We ran DFT-r2SCAN on InCuAl2O4 (space group P-6m2) and found that its volume of the conventional unit cell is 86.55 Å³, its number of formula units Z is 1 and its volume per atom is 10.82 Å³.

When Ti3Mg5 (space group Pmmm) is calculated with DFT-r2SCAN, the cell volume (8 atoms) is 160.7 Å³.